Within SCAN, InAl2 [P-3m1] is found to have a unit cell volume of 58.32 Å³ and a number of atoms in the cell of 3.

cubic perovskite RbCaBr3 was studied in PET-MAD-S 1.6 (machine-learned potential), where its cell volume equals 183.1 Å³, its number of atoms in the cell equals 5 and its volume per atom equals 36.62 Å³.

SnCl2 [Pm] was studied in r2SCAN+rVV10, where its unit cell volume (9 atoms) equals 234.1 Å³.

CeNiAl [P-62m] was studied in r2SCAN+rVV10, where its conventional cell volume (Z = 3) equals 162.2 Å³ and its volume per atom equals 18.03 Å³.

In2SbS [P4/mmm] was studied in HISS, where its cell volume V equals 99.31 Å³ and its number of formula units Z equals 1.

Within r²SCAN, rock-salt YS [Fm-3m] is found to have a unit cell volume (8 atoms) of 168.5 Å³.

KCuIr2S4 [P-3m1] was studied in r²SCAN, where its volume of the unit cell (8 atoms) equals 154.0 Å³.

Within HSE06+D3(BJ), HfW3S6Te2 [P3m1] is found to have a conventional cell volume of 229.5 Å³, a number of formula units Z of 1 and a volume per atom of 19.12 Å³.

MgGeSi2O7 [C2] was studied in GGA-PBEsol, where its volume of the unit cell equals 229.2 Å³, its number of atoms in the cell equals 22 and its volume per atom equals 10.42 Å³.

CaAg2Al2 [I4/mmm] was studied in r²SCAN, where its volume of the unit cell equals 207.7 Å³ and its number of atoms in the cell equals 10.

Within r²SCAN, MgFe3Co3P4 [P-6m2] is found to have a cell volume (Z = 1) of 125.6 Å³.

SrCaTe4 [P4/nbm] was studied in HSE, where its cell volume equals 397.1 Å³ and its number of formula units Z equals 2.